| crystal | space group | method | remark | total spin moment per formula unit [μB] |
|---|---|---|---|---|
| ZnHf2O5 | Cmc21 | r²SCAN | - | 0.00 |
| Li2CaGeO4 | I-42m | r²SCAN | - | 0.00 |
| triclinic OsHBr4Cl2 | P-1, #2 | HSE06+D3 | another spin order may be lower | 3.00 |
| tetragonal Cd2NF | I41/amd, #141 | r2SCAN+rVV10 | - | 0.00 |
| orthorhombic V6Mo5Cr | Cmmm, #65 | r²SCAN | - | 0.00 |
| tetragonal NiCd | P4/mmm, #123 | r²SCAN | - | 0.00 |
| orthorhombic Cu2Sc2O5 | Pna21, #33 | r²SCAN | - | 0.00 |
| trigonal Co4NiCu5 | P3m1, #156 | HISS | another spin order may be lower | 8.66 |